Simulation summary

Fe₂NiLi₃O₆ in P1̄
functional: r²SCAN+U
net magnetic moment: 0.00 μB/formula unit

Nb3CN4 in P42/n
functional: r2SCAN meta-GGA
remark: the magnetic order is undecided
net magnetic moment: 0.89 μB/formula unit

ZrGe₇O₁₆ in P2
functional: HSE06 hybrid DFT
net magnetic moment: 0.00 μB/formula unit

ruthenium monoboride in Pmma
functional: r2SCAN meta-GGA
net magnetic moment: 0.00 μB/formula unit

Ta9H7 in Imm2
functional: r2SCAN meta-GGA
net magnetic moment: 0.00 μB/formula unit

Zn₂Co in Cmcm
functional: r2SCAN meta-GGA
net magnetic moment: 0.00 μB/formula unit

germanium(IV) bromide in I4̄3m
functional: rev-vdW-DF2
net magnetic moment: 0.00 μB/formula unit

TiCr₄Se₈ in P3̄m1
functional: HSE06 hybrid DFT
net magnetic moment: 11.56 μB/formula unit

Ca3RhO6 in R-3c
functional: r2SCAN meta-GGA
net magnetic moment: 0.00 μB/formula unit

Ni₃AcBaAs₃O in P4/nmm
functional: r2SCAN meta-GGA
net magnetic moment: 0.00 μB/formula unit

dizirconium trioxide in Pnma
functional: r²SCAN+rVV10
net magnetic moment: 0.00 μB/formula unit

Ag₄NiPt₅ in P4/mmm
functional: SCAN
remark: another spin order may be lower
net magnetic moment: 1.74 μB/formula unit

Al₃BN₄ in Pmn2₁
functional: r2SCAN meta-GGA
net magnetic moment: 0.00 μB/formula unit

MnGa2S2O2 in C2
functional: HSE06 hybrid DFT
remark: not the ground state
net magnetic moment: 5.00 μB/formula unit

Co₂KSi₂ in I4/mmm
functional: r2SCAN meta-GGA
net magnetic moment: 0.00 μB/formula unit

Pd₂Ni₃Cu₂ in Cm
functional: r2SCAN meta-GGA
remark: another spin order may be lower
net magnetic moment: 2.36 μB/formula unit

NiTiGe₃ in Cmmm
functional: GGA-PBE
net magnetic moment: 0.00 μB/formula unit

double perovskite Ba2YBiO6 in Fm-3m
functional: r2SCAN meta-GGA
net magnetic moment: 0.00 μB/formula unit

ThAsSe in P4/nmm
functional: r²SCAN+rVV10
net magnetic moment: 0.00 μB/formula unit

rhombohedral NiLaO₃
functional: r2SCAN meta-GGA
net magnetic moment: 1.0 μB/formula unit

Mn₂Ca₃O₇ in Cmc2₁
functional: r2SCAN meta-GGA
net magnetic moment: 0.00 μB/formula unit

Au₂USi₂ in P4/nmm
functional: HISS
remark: not the ground state
net magnetic moment: 2.27 μB/formula unit

Cu₃Pt₂Co in Pmmm
functional: GGA-PBEsol
remark: another spin order may be lower
net magnetic moment: 2.39 μB/formula unit

TmMoO4 in C2/c
functional: r2SCAN meta-GGA
remark: 4f moments left out
net magnetic moment: 0.00 μB/formula unit

Nb₅Sr₂O₉ in P4/mmm
functional: r2SCAN meta-GGA
net magnetic moment: 0.00 μB/formula unit

LTT NiLa₂O₄
functional: r²SCAN+U
net magnetic moment: 0.00 μB/formula unit

TaSi in Immm
functional: r2SCAN meta-GGA
net magnetic moment: 0.00 μB/formula unit

W₇Ba₉O₂₇ in R3̄m
functional: r2SCAN meta-GGA
remark: the magnetic order is undecided
net magnetic moment: 1.17 μB/formula unit

YAuGe in P63/mmc
functional: GGA-PBE
net magnetic moment: 0.00 μB/formula unit

Ni₄PtFeMn₂ in Cmmm
functional: r2SCAN meta-GGA
remark: another spin order may be lower
net magnetic moment: 13.65 μB/formula unit

MoLiPO₅ in Pnma
functional: DFT-LDA
remark: another spin order may be lower
net magnetic moment: 1.63 μB/formula unit

Fe4IrAl5 in P4/mmm
functional: r2SCAN meta-GGA
remark: another spin order may be lower
net magnetic moment: 2.96 μB/formula unit